First-principles data

B2 RhY by DFT (LDA) -> cell volume V 37.68 Å³, number of formula units Z 1, volume per atom 18.84 Å³
Ge<sub>2</sub>Se<sub>2</sub>SnTe (P3m1) by CHGNet 0.3.0 (machine-learned potential) -> unit cell volume 158.4 Å³, number of formula units Z 1
Sr2HfPbO6 (Fm-3m) by DFT-PBE -> unit-cell volume 596.3 Å³, number of atoms in the cell 40, volume per atom 14.91 Å³
AlB<sub>3</sub>Sc (R-3m) by DFT (r2SCAN) -> conventional cell volume (hexagonal axes) 306.6 Å³, number of atoms in the cell 30
In (Cmcm) by DFT-PBEsol -> volume of the conventional unit cell 103.2 Å³, number of atoms in the cell 4
Hf<sub>2</sub>S<sub>2</sub>Se<sub>4</sub>Ti (C2) by r2SCAN+rVV10 -> unit cell volume 421.3 Å³, number of atoms in the cell 18
BiBr<sub>6</sub>InRb<sub>2</sub> (Fm-3m) by DFT (r2SCAN) -> conventional cell volume (Z = 4) 1626 Å³
Pt<sub>5</sub>Sr (P6/mmm) by WC -> cell volume V 110.7 Å³, number of atoms in the cell 6, volume per atom 18.45 Å³
RhPd (P-3m1) by DFT (LDA) -> unit-cell volume (4 atoms) 55.17 Å³, volume per atom 13.79 Å³
SbSiTe3 (R-3) by r2SCAN+rVV10 -> volume of the conventional unit cell (hexagonal axes) 972.9 Å³, number of formula units Z 6
CrIn<sub>2</sub>O<sub>3</sub> (P-1) by r2SCAN+U -> unit cell volume 1047 Å³, number of atoms in the cell 72
Ga<sub>2</sub>IrRh (P4/mmm) by DFT (r2SCAN) -> cell volume V (Z = 1) 54.88 Å³